* Bi₇Sb in Cm, #8: r2SCAN+rVV10 average Bader volume of Bi 35.0 Å^3, average Bader volume of Sb 35.1 Å^3
* Tl₂PbZrS₄ in C2/c, #15: r2SCAN+rVV10 average Bader volume of Tl 28.8 Å^3, average Bader volume of Pb 23.8 Å^3, average Bader volume of Zr 12.8 Å^3, average Bader volume of S 27.2 Å^3
* Ta₄Au₂CN in P3̄m1, #164: r2SCAN average Bader volume of Ta 13.0 Å^3, average Bader volume of Au 22.1 Å^3, average Bader volume of C 11.2 Å^3, average Bader volume of N 9.9 Å^3
* CaTi₂O₅ in C2, #5: r2SCAN average Bader volume of Ca 12.7 Å^3, average Bader volume of Ti 6.9 Å^3, average Bader volume of O 13.7 Å^3
* C₈H₂₀Br₄N₂Pb in P2₁/c, #14: r2SCAN+rVV10 average Bader volume of N 12.2 Å^3, average Bader volume of H 6.0 Å^3, average Bader volume of Pb 24.7 Å^3, average Bader volume of C 7.8 Å^3, average Bader volume of Br 40.5 Å^3
* BaPt₃Ga₄ in P4/mmm, #123: r2SCAN average Bader volume of Ba 24.3 Å^3, average Bader volume of Pt 25.5 Å^3, average Bader volume of Ga 14.5 Å^3
* LaBiO₃ in R3c, #161: r2SCAN average Bader volume of La 19.8 Å^3, average Bader volume of Bi 20.3 Å^3, average Bader volume of O 15.2 Å^3
* Rb2WOCl5 in I4mm: r2SCAN+U+rVV10 average Bader volume of Rb 27.1 Å^3, average Bader volume of W 11.6 Å^3, average Bader volume of O 20.0 Å^3, average Bader volume of Cl 29.8 Å^3
* LaTa7O19 in P-6c2: r2SCAN average Bader volume of La 18.8 Å^3, average Bader volume of Ta 8.9 Å^3, average Bader volume of O 13.2 Å^3
* lacunar spinel GaTi₄S₈: r2SCAN average Bader volume of Ga 12.9 Å^3, average Bader volume of Ti 9.3 Å^3, average Bader volume of S 25.0 Å^3
* Ba₂Rh₃ in Fdd2, #43: r2SCAN average Bader volume of Ba 25.7 Å^3, average Bader volume of Rh 23.6 Å^3
* RbHgGeSe3 in C2/m: r2SCAN+rVV10 average Bader volume of Rb 28.1 Å^3, average Bader volume of Hg 28.5 Å^3, average Bader volume of Ge 17.2 Å^3, average Bader volume of Se 35.4 Å^3
* Mg₃HfZr₁₂ in P4/mmm, #123: r2SCAN average Bader volume of Mg 6.8 Å^3, average Bader volume of Hf 25.0 Å^3, average Bader volume of Zr 26.5 Å^3
* YNiSb₂ in P4/nmm, #129: r2SCAN average Bader volume of Y 16.1 Å^3, average Bader volume of Ni 14.6 Å^3, average Bader volume of Sb 29.2 Å^3
* Ca₂MnAu₄Ga₃ in P4̄m2, #115: r2SCAN average Bader volume of Ca 14.5 Å^3, average Bader volume of Mn 14.8 Å^3, average Bader volume of Au 27.4 Å^3, average Bader volume of Ga 16.9 Å^3
* ScMg₂Pd₂Ga in Pmc2₁, #26: r2SCAN average Bader volume of Sc 11.6 Å^3, average Bader volume of Mg 6.9 Å^3, average Bader volume of Pd 32.0 Å^3, average Bader volume of Ga 18.5 Å^3
* GaAsSeS₃ in P1, #1: r2SCAN+rVV10 average Bader volume of Ga 13.1 Å^3, average Bader volume of As 15.1 Å^3, average Bader volume of Se 31.1 Å^3, average Bader volume of S 28.6 Å^3
* AgIr₂F₁₁ in I4/mcm, #140: r2SCAN average Bader volume of Ag 18.9 Å^3, average Bader volume of Ir 11.0 Å^3, average Bader volume of F 14.1 Å^3
* CsKSnO₃ in C2/c, #15: r2SCAN average Bader volume of Cs 34.2 Å^3, average Bader volume of K 18.8 Å^3, average Bader volume of Sn 12.4 Å^3, average Bader volume of O 17.3 Å^3
* Ti₂Au₃ in P4/nmm, #129: r2SCAN average Bader volume of Ti 11.2 Å^3, average Bader volume of Au 20.6 Å^3
* La₃Pd₂ZnIn₃ in P6̄2m, #189: r2SCAN average Bader volume of La 23.1 Å^3, average Bader volume of Pd 26.2 Å^3, average Bader volume of Zn 19.4 Å^3, average Bader volume of In 26.0 Å^3
* Ca4InAl in C2/c: r2SCAN average Bader volume of Ca 18.9 Å^3, average Bader volume of In 72.9 Å^3, average Bader volume of Al 45.4 Å^3
* CaHf2Zn9 in R-3m: r2SCAN average Bader volume of Ca 13.6 Å^3, average Bader volume of Hf 17.1 Å^3, average Bader volume of Zn 16.6 Å^3
* MgGaAl in P6̄m2, #187: r2SCAN average Bader volume of Mg 6.5 Å^3, average Bader volume of Ga 28.2 Å^3, average Bader volume of Al 19.6 Å^3